Computed values

NiTiHf2 [P4/mmm, No. 123] / PET-OMat-S (machine-learned potential) / cell volume V 71.03 Å³ / number of atoms in the cell 4 / volume per atom 17.76 Å³
Y3ThAs4 [Cmmm] / r2SCAN+rVV10 / cell volume V (Z = 2) 401.4 Å³ / volume per atom 25.09 Å³
ZrHfSe4 [Cmmm, No. 65] / r²SCAN / cell volume V 315.3 Å³ / number of formula units Z 2
cesium titanium(IV) iodide [Fm-3m, No. 225] / N12 / cell volume V 1586 Å³ / number of formula units Z 4